Zr₀.₇₇Zn₀.₁₃Nb₀.₀₅Te₀.₀₅O₁.₈₉₅ glass; r2SCAN (remark: a learned potential made the glass); static dielectric constant 24.9
amorphous Si40Al25Ge22B13 oxide; r2SCAN (remark: a learned potential made the glass); static dielectric constant 5.063
amorphous Ge39Si10S51; r2SCAN (remark: a learned potential made the glass); static dielectric constant 14.946
Hf₀.₉Si₀.₁O₂ glass; r2SCAN (remark: a learned potential made the glass); static dielectric constant 17.283
amorphous As35In17Se48; r2SCAN (remark: a learned potential made the glass); static dielectric constant 15.908
La₀.₅₁Al₀.₃₄Zr₀.₁₅OxNy glass (N/(N+O) = 0.16); r2SCAN (remark: a learned potential made the glass); static dielectric constant 19.3
amorphous Si29Se71; r2SCAN (remark: a learned potential made the glass); static dielectric constant 5.976
Hf₀.₂₈Al₀.₂₁Zr₀.₂₁Te₀.₃O₁.₈₉₅ glass; r2SCAN (remark: a learned potential made the glass); static dielectric constant 16.278
Si₀.₇₂Al₀.₂₈OxNy glass (N/(N+O) = 0.37); r2SCAN (remark: a learned potential made the glass); static dielectric constant 6.728
Si₀.₆₉Zn₀.₃₁O₁.₆₉ glass; r2SCAN (remark: a learned potential made the glass); static dielectric constant 6.120
Si₀.₅₁Al₀.₄₉OxNy glass (N/(N+O) = 0.29); r2SCAN (remark: a learned potential made the glass); static dielectric constant 7.223
Zn₀.₄₃Ge₀.₃W₀.₂In₀.₀₇O₁.₇₃₅ glass; r2SCAN (remark: a learned potential made the glass); static dielectric constant 11.5
Ti₀.₃₇Zr₀.₃₇Hf₀.₂₆O₂ glass; r2SCAN (remark: a learned potential made the glass); static dielectric constant 24.411
Ge₄₃Se₄₀Te₁₇ glass; r2SCAN (remark: a learned potential made the glass); static dielectric constant 16.7
Si–C–N–H glass (43 at.% Si, 9 at.% C, 27 at.% N and 21 at.% H, mass density 2.401 g cm⁻³); r2SCAN (remark: a learned potential made the glass); static dielectric constant 9.276
Nb₀.₆₄Ti₀.₃₆O₂.₃₂ glass; r2SCAN (remark: a learned potential made the glass); static dielectric constant 27.297
Ge₃₅Sb₁₆Se₄₉ glass; r2SCAN (remark: a learned potential made the glass); static dielectric constant 21.173
amorphous Ge37Te63; r2SCAN (remark: a learned potential made the glass); static dielectric constant 25.933
Ta₀.₆₃La₀.₃₇O₂.₁₃ glass; r2SCAN (remark: a learned potential made the glass); static dielectric constant 22.340
Hf₀.₄₄Si₀.₃₅Ti₀.₂₁O₂ glass; r2SCAN (remark: a learned potential made the glass); static dielectric constant 12.368
Ge₂₅Se₄₈Te₂₇ glass; r2SCAN (remark: a learned potential made the glass); static dielectric constant 12.2
Zn₀.₈Sn₀.₂O₁.₂ glass; r2SCAN (remark: a learned potential made the glass); static dielectric constant 13.803
amorphous Si75Ba25 oxide; r2SCAN (remark: a learned potential made the glass); static dielectric constant 7.07
B₀.₃₈Ca₀.₃₃Al₀.₂₉OxNy glass (N/(N+O) = 0.44); r2SCAN (remark: a learned potential made the glass); static dielectric constant 8.993